Task: estimate the r²SCAN+rVV10 result for TlSbO3 in P-31c.
Answer: single-crystal elastic constant C11 154 GPa, single-crystal elastic constant C12 72.1 GPa, single-crystal elastic constant C13 17.9 GPa, single-crystal elastic constant C33 26.4 GPa, single-crystal elastic constant C44 17.9 GPa and single-crystal elastic constant C15 5.1 GPa

Q: What does r²SCAN+rVV10 give for cotunnite-type lead(II) bromide?
A: The single-crystal elastic constant C11 is 38.7 GPa, the single-crystal elastic constant C12 is 25.8 GPa, the single-crystal elastic constant C13 is 15.1 GPa, the single-crystal elastic constant C22 is 43.5 GPa, the single-crystal elastic constant C23 is 22.0 GPa and the single-crystal elastic constant C33 is 38.8 GPa.